Simulation summary

Rh2SbTe [P-6m2, #187]
functional: DFT (r2SCAN)
volume of the conventional unit cell (Z = 1): 78.20 Å³
volume per atom: 19.55 Å³

WMo [Cmmm]
functional: EAM (force field)
volume of the conventional unit cell (4 atoms): 63.38 Å³
volume per atom: 15.84 Å³

Ta2NbCo9 intermetallic [R-3m, #166]
functional: DFT (r2SCAN)
volume of the conventional unit cell (hexagonal axes, 36 atoms): 419.7 Å³

BaCl2·2H2O [C2/c, #15]
functional: DFT (r2SCAN)
volume of the conventional unit cell: 517.3 Å³
number of formula units Z: 4

Mg2Pd intermetallic [Pnma, #62]
functional: DFT (LDA)
volume of the conventional unit cell: 200.0 Å³
number of formula units Z: 4

BaPtO3 [Pbca]
functional: DFT (r2SCAN)
volume of the conventional unit cell: 619.6 Å³
number of formula units Z: 8

Na3PO4 [I-42m, #121]
functional: DFT-PBEsol
volume of the conventional unit cell (16 atoms): 217.9 Å³
volume per atom: 13.62 Å³

BiAlTeO6 [P312, #149]
functional: r2SCAN+rVV10
volume of the conventional unit cell (Z = 1): 111.1 Å³
volume per atom: 12.34 Å³